DFT results

wurtzite GaN (P63mc) was studied in AM05, where its unit cell volume equals 45.37 Å³ and its number of atoms in the cell equals 4.
SnBaLi₂O₄ (I4̄2m) was studied in rigid-ion Morse (force field), where its unit cell volume equals 222.4 Å³, its number of atoms in the cell equals 16 and its volume per atom equals 13.90 Å³.
AuNaSe (Cmme) was studied in SevenNet-l3i5 (machine-learned potential), where its unit cell volume (Z = 4) equals 401.7 Å³ and its volume per atom equals 33.47 Å³.
Mg₇Ag₁₆TlO₃₂ (I4̄) was studied in r2SCAN, where its volume of the unit cell (Z = 2) equals 1299 Å³.
BaSrPdF6 (Aea2) was studied in r2SCAN, where its unit cell volume (36 atoms) equals 606.6 Å³.
A15 V₃As (Pm3̄n) was studied in r2SCAN, where its conventional cell volume equals 104.1 Å³ and its number of atoms in the cell equals 8.
full-Heusler BiAuSr₂ was studied in HSE06, where its conventional cell volume equals 511.5 Å³ and its number of atoms in the cell equals 16.
CaBaSb₄O₁₂ (P3̄1m) was studied in PBEsol, where its unit cell volume equals 263.4 Å³ and its number of formula units Z equals 1.
CsCl-type RuAl was studied in r2SCAN, where its unit cell volume (2 atoms) equals 26.52 Å³.
NiCo₇Si₁₆ (Fm3̄m) was studied in r2SCAN, where its unit cell volume (96 atoms) equals 1204 Å³.
Within HSE06, NbScSrBaO₆ (F4̄3m) is found to have a cell volume V (Z = 4) of 540.8 Å³.
Zn₃Rh₄P (I4/mmm) was studied in r2SCAN, where its unit cell volume (16 atoms) equals 208.2 Å³.
Within PBEsol, rosiaite (lead metaantimonate) is found to have a unit-cell volume (Z = 1) of 131.3 Å³.
Within PBE, YTi3N4 (Pm-3m) is found to have a unit cell volume of 87.22 Å³ and a number of atoms in the cell of 8.
Within r2SCAN, rock-salt MgS (Fm-3m) is found to have a conventional cell volume (Z = 4) of 140.8 Å³ and a volume per atom of 17.61 Å³.
Within r2SCAN+U, Ni₂TlSbO₆ (R3) is found to have a unit-cell volume (hexagonal axes, Z = 3) of 343.2 Å³.
Within r2SCAN, Al₃Co₄Hf (P4/mmm) is found to have a unit cell volume of 100.6 Å³, a number of formula units Z of 1 and a volume per atom of 12.58 Å³.
GaAuRe₂ (P4/mmm) was studied in PET-OMat-S (machine-learned potential), where its unit-cell volume (4 atoms) equals 61.24 Å³.
Ti2Ag (I4/mmm) was studied in PET-MAD-S 1.6 (machine-learned potential), where its unit-cell volume equals 102.7 Å³ and its number of formula units Z equals 2.
Within SevenNet-l3i5 (machine-learned potential), Bi₂MgO₆ (C2/m) is found to have a unit cell volume of 260.7 Å³ and a number of formula units Z of 2.
Within r2SCAN, Y₄B (Pmma) is found to have a volume of the unit cell (40 atoms) of 1095 Å³.
Within r2SCAN, cubic MoBaO₃ is found to have a unit cell volume of 66.03 Å³ and a number of atoms in the cell of 5.
Within vdW-DF3-opt2, InPt₆Ge (I4̄2m) is found to have a cell volume of 253.2 Å³ and a number of atoms in the cell of 16.
Within r2SCAN, PbPtZr₆ (F4₁32) is found to have a volume of the unit cell of 1376 Å³, a number of formula units Z of 8 and a volume per atom of 21.50 Å³.